DFT results

Q: What does SevenNet-0 (machine-learned potential) give for PbSrRu2O6 [Imm2]?
A: The unit cell volume (Z = 2) is 252.3 Å³.

Q: What does SevenNet-0 (machine-learned potential) give for SnInMg6 [P4/mmm]?
A: The unit cell volume is 182.3 Å³ and the number of formula units Z is 1.

Task: estimate the MACE-MPA-0+D3(BJ) (machine-learned potential) result for InSc2N3 [P-3m1].
Answer: unit cell volume 70.09 Å³ and number of atoms in the cell 6

Task: estimate the DFT-r2SCAN result for Pt8V [I4/mmm].
Answer: unit cell volume 270.1 Å³ and number of atoms in the cell 18

Q: What does DFT-r2SCAN give for Ni2O(PO4) [Pnma]?
A: The unit cell volume is 325.8 Å³ and the number of atoms in the cell is 32.

Task: estimate the DFT-HSE06 result for Na2CdHfSe2Te2 [Fmm2].
Answer: unit cell volume (Z = 4) 1110 Å³

Q: What does rVV10 give for SnHfS2Se2 [C2/m]?
A: The unit cell volume is 302.1 Å³ and the number of atoms in the cell is 12.

Q: What does rVV10 give for CBrN [Imm2]?
A: The unit cell volume (Z = 2) is 138.2 Å³.

Task: estimate the HSE06+D3 result for Ga4Se3S [P63mc].
Answer: unit cell volume 381.1 Å³ and number of formula units Z 2

Q: What does DFT-r2SCAN give for Cr3GeC [Cmcm]?
A: The unit cell volume (Z = 4) is 236.0 Å³.

Q: What does rVV10 give for C4H12Ag2N4O8Pt [P21/c]?
A: The unit cell volume is 639.2 Å³, the number of formula units Z is 2 and the volume per atom is 10.31 Å³.

Q: What does DFT-PBE give for PbSnBa2O6 [I4/m]?
A: The unit cell volume is 311.7 Å³, the number of formula units Z is 2 and the volume per atom is 15.58 Å³.

Task: estimate the DFT-r2SCAN result for Lu3Ru2 [P63/m].
Answer: unit cell volume (10 atoms) 219.9 Å³ and volume per atom 21.99 Å³

Q: What does DFT-r2SCAN give for Cu2SiS3 [Cmc21]?
A: The unit cell volume (Z = 4) is 418.8 Å³ and the volume per atom is 17.45 Å³.

Task: estimate the DFT-PBEsol result for D019 SnNi3.
Answer: unit cell volume 99.38 Å³, number of atoms in the cell 8 and volume per atom 12.42 Å³

Q: What does DFT-PBEsol give for Cr2FeSrO8 [P-3m1]?
A: The unit cell volume (Z = 1) is 168.1 Å³.

Task: estimate the DFT-PBEsol result for Pd2SrSi2 [I4/mmm].
Answer: unit cell volume (10 atoms) 180.7 Å³

Task: estimate the HSEsol result for Al2ZnRhSr [I4mm].
Answer: unit cell volume (10 atoms) 196.7 Å³ and volume per atom 19.67 Å³

Q: What does SevenNet-0 (machine-learned potential) give for Cd2SnGeO6 [R3]?
A: The unit cell volume (hexagonal axes) is 381.2 Å³ and the number of atoms in the cell is 30.

Q: What does DFT-PBE give for MnFe2Ru2Ni7 [Pmmm]?
A: The unit cell volume is 140.0 Å³ and the number of formula units Z is 1.

Task: estimate the DFT-r2SCAN result for ordered BSe0.25S0.75 [P-3m1].
Answer: unit cell volume (16 atoms) 246.7 Å³ and volume per atom 15.42 Å³

Q: What does DFT-PBEsol give for Zr2SnPbO6 [P4/mmm]?
A: The unit cell volume (Z = 1) is 141.6 Å³.

Task: estimate the DFT-r2SCAN result for MoO5P [P4/n].
Answer: unit cell volume 164.5 Å³, number of atoms in the cell 14 and volume per atom 11.75 Å³

Q: What does HSE06+D3(BJ) give for AsP3O4F4 [P1] (remark: doubtful: it relaxed to a cell whose proportions differ from the given one's by over 8%)?
A: The unit cell volume is 193.5 Å³, the number of atoms in the cell is 12 and the volume per atom is 16.12 Å³.